Simulation summary

Calculations on NiTl₂I₂Cl₂ (Fmmm, no. 69) with r2SCAN+U+rVV10 yield an energy above hull of 174 meV/atom, a density of 5.65 g/cm³ and a formation energy with spin-orbit coupling of -0.631 eV/atom.

With DFT-HSE06, we obtain for double perovskite RuGdBa₂O₆ a calculated band gap of 2.20 eV.

Calculations on YGe₃ (Cmcm, no. 63) (uniaxial strain ε = -2% along [010]) with WC yield a calculated band gap of 0.00 eV.

With DFT-r2SCAN, we obtain for LiGeTaO₅ (C2/c, no. 15) a mean Bader charge (Li) of 0.91 e, a mean Bader charge (Ge) of 2.51 e, a mean Bader charge (Ta) of 3.11 e and a mean Bader charge (O) of -1.31 e.

With DFT-r2SCAN, we obtain for Li₂S (Pnma, no. 62) a gap slope with pressure of -42.8 meV/GPa, a calculated gap slope with log volume of 1.79 eV and a hydrostatic bulk modulus of 41.7 GPa. Measurements on it find a bulk modulus of 137 GPa (anti-PbCl2 type).

Calculations on a film of Ag(111) on cubic LaAlO₃(110) with r2SCAN+rVV10 with HSE06 band edges (remark: this method failed a lab check: a barrier's change between two metals on one substrate) yield an electron barrier of 1.23 eV and a hole barrier of 3.64 eV.

Calculations on Al₂AuZr₂ (P4/mbm, no. 127) with DFT-r2SCAN yield a nearest neighbours (Au–Al) of 2.56 Å and a nearest neighbours (Zr–Al) of 2.85 Å.

Calculations on monolayer InSe on In(001) with r2SCAN+rVV10 yield a unrelaxed work of separation of 0.309 J/m², a spacing of 3.268 Å, a work function of the contact of 4.051 eV and a change of vacuum level on adding the sheet of 0.163 eV.